{"compound": "Ir3La8", "space_group": "R-3", "method": "r2SCAN", "width of the hyperbolic region [eV]": 0.00, "absorptive part ε_2 of the interband dielectric function averaged from 800 to 2500 nm": 39}
{"compound": "AuPdMg2", "space_group": "P4/mmm", "method": "r2SCAN", "remark": "metallic, and in good metals electrons carry most of the heat", "ratio of bulk modulus to shear modulus": 2.99, "longitudinal elastic wave velocity (v_l) [km s⁻¹]": 4.02, "transverse acoustic velocity [km s⁻¹]": 1.93, "mean sound speed [km s⁻¹]": 2.17, "characteristic Debye temperature Θ [K]": 254, "minimum lattice contribution to the thermal conductivity [W m⁻¹ K⁻¹]": 0.67}
{"compound": "GaAg2GeS4", "space_group": "I-4", "method": "r2SCAN", "remark": "elastically unstable", "mass density [g cm⁻³]": 4.47}
{"compound": "AgBaSF", "space_group": "P4/nmm", "system": "Vac_F defect, in the growth that favours it most", "method": "r2SCAN with HSE06 band edges", "remark": "further charges may be stable", "formation energy (charge +1, Fermi level at VBM) [eV]": -0.07, "formation energy (charge -1, Fermi level at VBM) [eV]": 4.87}
{"compound": "MgZnTe2", "space_group": "P-4m2", "system": "Zn on Te's site, in the growth that favours it most", "method": "r2SCAN+rVV10 with HSE06 band edges", "defect formation energy E^f for a mid-gap Fermi level [eV]": 2.94}
{"compound": "Sc3MnNi8", "space_group": "R3m", "method": "r2SCAN", "magnetic moment per atom [μB per atom]": 0.45}
{"compound": "Bi3B5O12", "space_group": "Pnma", "system": "Vac_O defect, site 4c at 0.34 0.25 0.15, in the growth that favours it most", "method": "r2SCAN+rVV10 with HSE06 band edges", "formation energy (charge +2, Fermi level at VBM) [eV]": -3.47, "formation energy (charge +1, Fermi level at VBM) [eV]": -0.66, "formation energy (charge 0, Fermi level at VBM) [eV]": 1.46, "formation energy (charge -1, Fermi level at VBM) [eV]": 5.31, "formation energy (charge -2, Fermi level at VBM) [eV]": 9.25}
{"compound": "MgIn2GeO6", "space_group": "R-3", "method": "LDA", "remark": "doubtful: it includes the strain energy of another functional's geometry", "E_form [eV/atom]": -2.12}
{"compound": "Cs4HI2Br", "space_group": "P2/m", "method": "r2SCAN+rVV10", "size of the Br NMR quadrupolar coupling C_Q [MHz]": 10.1, "position of the highest-frequency peak in the bromine NQR spectrum [MHz]": 5.26}
{"compound": "Rb2KPdF6", "space_group": "I4/m", "observed": "Rb2KPdF6 (tetragonal, I4/mmm): density 4.05 g/cm³ (298 K)", "method": "r2SCAN", "energy above hull (E_hull) [meV per atom]": 0.0, "energy of cohesion [eV/atom]": 3.64, "mass density [g cm⁻³]": 3.99}
{"compound": "tetragonal InGaAs2 (112) [zincblende (110)] on a cubic AlAs (110) substrate", "method": "r2SCAN+rVV10 with HSE06 band edges", "remark": "not checked against measurements", "VBM of the film relative to the substrate [eV]": 0.74, "CBM of the film relative to the substrate [eV]": -0.68}
{"compound": "InAs/AlGaSb (Al content 62.5%) grown on InAs(001)", "method": "HSE06 with spin–orbit coupling", "CBM of the second layer relative to the first layer [eV]": 1.37, "VBM of the first layer relative to the second layer [eV]": -0.388, "calculated band gap of the first layer [eV]": 0.300, "calculated band gap of the second layer [eV]": 1.28}
{"compound": "ZrMgAc2O6", "space_group": "P2_1/c", "method": "r2SCAN", "electron effective mass for density of states calculations [m0]": 3.1, "300 K effective density of conduction-band states N_C [per cm³]": 1.4e+20, "ΔE to next CB [eV]": 0.06, "m_h* [m0]": 3.7, "hole density-of-states effective mass [m0]": 7.5, "VB effective density of states at room temperature [per cm³]": 5.2e+20}
{"compound": "InTe2", "space_group": "P-3m1", "method": "r2SCAN+rVV10", "bulk modulus B [GPa]": 51}
{"compound": "ZnBa2TeO6(100) slab", "space_group": "Fm-3m", "system": "ZnTeO4-terminated, with O beneath, from the bulk band edges", "method": "r2SCAN", "valence band maximum below the vacuum level [eV]": 6.78}
{"compound": "FrTiI3", "space_group": "C2/m", "method": "r2SCAN+U+rVV10", "magnetic moment per atom [μB per atom]": 0.00}
{"compound": "UAc3K4S8", "space_group": "R-3m", "method": "r2SCAN+rVV10", "energy above hull (E_hull) [meV per atom]": 12, "energy of cohesion [eV/atom]": 4.94, "mass density [g cm⁻³]": 4.64, "ΔH_f (incl. SOC) [eV/atom]": -2.068}
{"compound": "Bi2Ga3CuSe2", "space_group": "P-4m2", "method": "PET-OMat-S (machine-learned potential)", "Voigt–Reuss–Hill shear modulus [GPa]": 20.67, "isotropic Young's modulus in the Voigt–Reuss–Hill (VRH) scheme [GPa]": 53.46, "elastic constant C11 [GPa]": 76.97, "elastic constant C12 [GPa]": 22.56, "elastic constant C13 [GPa]": 34.17, "elastic constant C33 [GPa]": 53.79}
{"compound": "wurtzite-derived MgGeN2(210) slab", "method": "r2SCAN", "remark": "may be polar", "surface energy σ [J m⁻²]": 2.05}
{"compound": "Ru2ZrSc", "space_group": "Fm-3m", "method": "r2SCAN", "bulk modulus B [GPa]": 177}
{"compound": "BiSn2In3", "space_group": "P2_1/m", "method": "r2SCAN", "average atomic basin volume of indium from Bader analysis [Å^3]": 26.0, "average atomic basin volume of tin from Bader analysis [Å^3]": 29.0, "average atomic basin volume of bismuth from Bader analysis [Å^3]": 32.8}
{"compound": "Zn2Au4La3", "space_group": "C2/m", "method": "r2SCAN", "real part of the dielectric function at 633 nm": -12, "ε″(633 nm)": 10}
{"compound": "Al2AuLa8", "space_group": "C2/m", "method": "r2SCAN", "real part of the dielectric function at 633 nm": -9.9, "ε″(633 nm)": 25}
{"compound": "Sn3CuBa", "space_group": "I4mm", "method": "r2SCAN", "remark": "without LO-TO splitting", "top zone-centre optical mode [cm^-1]": 166}